Calculated properties

Tm6CoBi2 (P-62m); r2SCAN+rVV10; electrons per atom (filled shells, Bi 6p): 3.8; band centre from the Fermi level (filled shells, Bi 6p): -3.13 eV
C11H18EuI2N4O3 (P-1); HSE; theoretical band gap: 0.61 eV
Sc6AsN5 (P31m); GGA-PBEsol (remark: without LO-TO splitting); highest zone-center phonon: 618 cm-1
CaHfSe3 (P6_3/mmc); r2SCAN+rVV10; field gradient Vzz (Ca): 1.35 ×10²¹ V/m²; field gradient's asymmetry (Ca): 0.00; quadrupole coupling size (Ca): 1.34 MHz; highest NQR line (Ca): 0.286 MHz; field gradient Vzz (Hf): -14.5 ×10²¹ V/m²; field gradient's asymmetry (Hf): 0.00